At the r²SCAN+rVV10 level, triclinic In2Sn17 in P1 shows an energy relative to competing phases of 76 meV/atom.